NaO2 (sodium superoxide) [Cmcm, #63] | r²SCAN | volume of the unit cell: 141.7 Å³ | number of formula units Z: 4
Mg2GeSe4 [C2] | optB88-vdW | volume of the unit cell: 378.3 Å³ | number of formula units Z: 2
Bi3Se2S [P-3m1] | LDA | volume of the unit cell: 157.4 Å³ | number of formula units Z: 1 | volume per atom: 26.23 Å³
fluorite-type nickel disilicide | AM05 | volume of the unit cell (Z = 4): 155.7 Å³ | volume per atom: 12.97 Å³
Na4CdAs2 [R-3m] | HSE06 | volume of the unit cell (hexagonal axes): 602.5 Å³ | number of formula units Z: 3
Sr2Ca2P2O [I4/mmm, #139] | r²SCAN | volume of the unit cell (14 atoms): 328.7 Å³
Cd2MgTe3 [I-4m2, #119] | PBE | volume of the unit cell: 424.3 Å³ | number of formula units Z: 2
Zr3TiNi4In2Sb2 [C2, #5] | r²SCAN | volume of the unit cell: 446.0 Å³ | number of formula units Z: 2